Simulation summary

## BiSb3Se2Te4 in R3m
PET-OMat-S+D3(BJ) (machine-learned potential) results
cell volume V (hexagonal axes, 30 atoms): 913.5 Å³